Simulation summary

AuSi3C4As (P3m1), temperature: 300 | Boltzmann equation in r2SCAN | orientation-averaged phonon thermal conductivity at 300 K from r²SCAN Boltzmann transport calculations 114.28 W m⁻¹ K⁻¹ | lattice thermal conductivity along the least conductive direction at 300 K (r2SCAN) 43.85 W m⁻¹ K⁻¹ | maximum-to-minimum directional phonon thermal conductivity ratio at 300 K from the r²SCAN functional 3.4 | mean phonon Γ/ω (r2SCAN, 300 K) 0.3 % | relative coherence contribution to the lattice thermal conductivity at 300 K (BTE, r2SCAN) 0.05 %
K6Cd3V4S16 (I-43d), temperature: 300 | Boltzmann equation in r2SCAN | orientation-averaged phonon thermal conductivity at 300 K from r²SCAN Boltzmann transport calculations 0.48 W m⁻¹ K⁻¹ | lowest directional κL at 300 K (r2SCAN, phonon BTE) 0.48 W m⁻¹ K⁻¹ | anisotropy factor κ_lat(max)/κ_lat(min) at T = 300 K from the BTE with the r2SCAN meta-GGA 1.00 | mean phonon Γ/ω (r2SCAN, 300 K) 6.8 % | relative coherence contribution to the lattice thermal conductivity at 300 K (r2SCAN) 47 %